First-principles data

| crystal | space group | system | method | remark | electron effective mass [electron masses] | measured |
|---|---|---|---|---|---|---|
| RhPCl2 | P3m1 | - | r2SCAN+rVV10 | - | 0.69 | - |
| Mg4SSe3 | Pmm2 | - | HSE06 hybrid DFT | - | 0.22 | - |
| W2O2(PO4)(P2O7) | P-1 | - | r2SCAN+U | - | 11.00 | - |
| Rh2O3(II)-type In2O3 | - | applied [001]–[010] shear of +2.4% | TPSS | - | 0.14 | unstrained In2O3 (Ia-3): electron mass 0.3 m_e (crystalline) |
| VNa3O8 | I-42m | - | mTASK | doubtful | 4.85 | - |
| BiSb3O6 | Pc | - | GGA-PBEsol | - | 0.53 | - |
| Sc2Se2Te | Immm | - | GGA-PBEsol | - | 0.41 | - |
| AgScTeSe | P2/m | - | r2SCAN meta-GGA | - | 0.36 | - |
| Mg5S4Te | I-4m2 | - | r2SCAN+D3(BJ) | - | 0.32 | - |
| W2FeTlO8 | P-3m1 | - | r2SCAN+U | - | 3.90 | - |
| Sb4N6O | Pnnm | - | r2SCAN+D4 | - | 0.29 | - |
| CsOsF6 | R-3m | - | HSE06 hybrid DFT | - | 5.30 | - |
| GaScLi2Cl6 | R3 | - | r2SCAN meta-GGA | - | 6.60 | - |
| Ir4As4Se3S | R3 | - | WC | - | 0.66 | - |
| SnZnSSe | P63mc | +1% biaxial strain parallel to (0001) | MS-PBEl | - | 0.45 | - |
| MgBeSn2P4 | I-4 | - | r2SCAN meta-GGA | - | 0.31 | - |
| BiLaGeN2O2 | P3m1 | - | r2SCAN meta-GGA | - | 0.84 | - |
| CuYNa2I5Br | P1 | - | r2SCAN meta-GGA | doubtful | 1.47 | - |
| C10H4Br2N4S4 | P21/c | - | r2SCAN+rVV10 | - | 1.72 | - |
| VHfNaSe4 | Cm | - | r2SCAN+rVV10 | - | 1.10 | - |
| AuRbF6 | R-3m | - | optPBE-vdW | doubtful | 3.14 | - |
| In2Sr3As4 | C2/m | - | r2SCAN meta-GGA | - | 0.33 | - |
| Sc3In2N5 | C2/m | - | r2SCAN meta-GGA | - | 0.53 | - |
| CoCu2F6 | Cc | - | r2SCAN+U | - | 6.00 | - |